r²SCAN+rVV10 predicts that Eu-151 Mossbauer data on SrEuH2I2 in P4mm has an isomer shift (IS) at the Eu site relative to EuF3 of -12.9 mm/s, a europium nuclear quadrupole coupling e²Qq of 10.78 mm/s, a Vzz(Eu) of 8.58 ×10²¹ V/m² and an asymmetry parameter of the electric field gradient at Eu of 0.00.